Within PBEsol, Y2FeZnC [No. 123] is found to have a unit cell volume (Z = 1) of 86.90 Å³.
Pd5Ag [No. 12] was studied in optB88-vdW, where its cell volume (Z = 2) equals 189.8 Å³.